Simulation summary

Within DFT-r2SCAN, tetragonal Rh2NiYB in No. 123 is found to have a conventional cell volume of 69.55 Å³, a number of atoms in the cell of 5 and a volume per atom of 13.91 Å³.

CdZnO2 in P-4m2 was studied in DFT-r2SCAN, where its conventional cell volume equals 55.44 Å³ and its number of atoms in the cell equals 4.

Within DFT-r2SCAN, Nb3WOs in R-3m is found to have a conventional cell volume (hexagonal axes, Z = 6) of 498.6 Å³.

monoclinic MnAgKBr4 in No. 11 was studied in r2SCAN+U+rVV10, where its conventional cell volume (14 atoms) equals 415.9 Å³.

orthorhombic Ag3Au in No. 25 was studied in DFT-PBEsol, where its conventional cell volume equals 66.97 Å³ and its number of formula units Z equals 1.

CuAlSe2 in P42/m was studied in optPBE-vdW, where its conventional cell volume equals 215.6 Å³ and its number of atoms in the cell equals 8.

Within rev-vdW-DF2, rhombohedral GaTa2Se2 in No. 166 is found to have a conventional cell volume (hexagonal axes) of 293.7 Å³, a number of atoms in the cell of 15 and a volume per atom of 19.58 Å³.

Within r2SCAN+rVV10, trigonal TiSe2O6 in No. 147 is found to have a conventional cell volume (9 atoms) of 125.0 Å³.

Within PET-OMAD-S (machine-learned potential), nickeline (nickel arsenide) in No. 194 is found to have a conventional cell volume (4 atoms) of 55.89 Å³.

Within DFT-r2SCAN, HfTiLiCuSn4 in Pmm2 is found to have a conventional cell volume of 155.6 Å³ and a number of atoms in the cell of 8.

BaSr3Au4Sn4 in C2/m was studied in DFT-PBEsol, where its conventional cell volume equals 657.4 Å³ and its number of formula units Z equals 2.

orthorhombic In6Li2Na in No. 71 was studied in DFT-r2SCAN, where its conventional cell volume (Z = 2) equals 432.2 Å³.

Within DFT-r2SCAN, triclinic Be2Si6H11 in No. 2 is found to have a conventional cell volume (Z = 4) of 1252 Å³ and a volume per atom of 16.48 Å³.

Within DFT-r2SCAN, orthorhombic GaSiO2 in No. 38 is found to have a conventional cell volume of 2098 Å³ and a number of formula units Z of 32.

tetragonal SnZnAg2 in No. 119 was studied in SOGGA11, where its conventional cell volume equals 158.5 Å³ and its number of atoms in the cell equals 8.

monoclinic Ba3Te2O7 in No. 15 was studied in DFT-r2SCAN, where its conventional cell volume equals 865.0 Å³ and its number of formula units Z equals 4.